Calculated properties

compound, symmetry, system, experiment, method, result
orthorhombic SrNbO₃, -, -, -, r2SCAN, vibrational entropy (50 K) 8.0 J/(mol K); vibrational entropy (100 K) 30.5 J/(mol K); vibrational entropy (200 K) 75.0 J/(mol K); vibrational entropy (298 K) 112.0 J/(mol K); vibrational entropy (600 K) 189.0 J/(mol K); vibrational entropy (1000 K) 250.5 J/(mol K)
BaMg₄Ag₂, No. 166, -, -, r2SCAN, energy above hull 44 meV/atom; cohesive energy 2.24 eV/atom; states at Fermi level 0.48 per eV per atom; unenhanced Sommerfeld coefficient 7.98 mJ/(mol K²); density 4.09 g/cm³
ZrTaWMo, No. 6, -, -, PBEsol+DMFT, electronic heat capacity coefficient γ 9.900 mJ/(mol K²)
Tl₂ZnV₃F₁₂, No. 12, -, -, r²SCAN+U, energy above hull 11 meV/atom; states at Fermi level 0.14 per eV per atom; unenhanced Sommerfeld coefficient 5.8 mJ/(mol K²); density 4.99 g/cm³; formation energy with spin-orbit coupling -2.789 eV/atom
Ti₂FeCoSb₂, No. 122, -, -, PBEsol+DMFT, electronic heat capacity coefficient γ 30.972 mJ/(mol K²)
BaCuSO, No. 47, "+1.5% uniaxial strain along [001], other dimensions held", -, PBEsol+DMFT, electronic heat capacity coefficient γ 4.608 mJ/(mol K²)
Ce₂Zn₁₇, No. 194, -, "Ce2Zn17 (R-3m): Sommerfeld coefficient 160 mJ/(mol K²) (linear term extracted from paramagnetic state above 5 TN, specific heat)", r2SCAN, energy above hull 0.0 meV/atom; cohesive energy 2.01 eV/atom; states at Fermi level 0.34 per eV per atom; unenhanced Sommerfeld coefficient 15.2 mJ/(mol K²); density 7.64 g/cm³
W₃MoSe₆S₂, No. 156, -, -, r²SCAN+rVV10, isochoric heat capacity (50 K) 56 J/(mol K); isochoric heat capacity (100 K) 150 J/(mol K); isochoric heat capacity (200 K) 241 J/(mol K); isochoric heat capacity (298 K) 270 J/(mol K); isochoric heat capacity (600 K) 292 J/(mol K); isochoric heat capacity (1000 K) 296 J/(mol K)
Ca₂Mg₂Al₁₅, No. 166, -, -, r2SCAN, energy above hull 19 meV/atom; cohesive energy 3.33 eV/atom; states at Fermi level 0.35 per eV per atom; unenhanced Sommerfeld coefficient 15.8 mJ/(mol K²); density 2.48 g/cm³
cubic Ca₂Sn, No. 225, -, -, PBEsol, lowest optical phonon at the zone centre (negative if imaginary) 146.7 cm⁻¹; mean linear thermal expansion coefficient at 300 K 14.14 10⁻⁶/K; mean Grüneisen parameter at 300 K 1.218; heat capacity at constant pressure at 300 K 73.35 J/(mol K); entropy at 298.15 K 116.82 J/(mol K)
Ni₂PtB₃, No. 12, -, -, PBEsol+DMFT, electronic heat capacity coefficient γ 2.232 mJ/(mol K²)
MgHfIrPt, No. 216, -, -, r2SCAN, energy above hull 47 meV/atom; cohesive energy 6.16 eV/atom; states at Fermi level 0.44 per eV per atom; unenhanced Sommerfeld coefficient 4.12 mJ/(mol K²); density 14.83 g/cm³; formation energy with spin-orbit coupling -0.923 eV/atom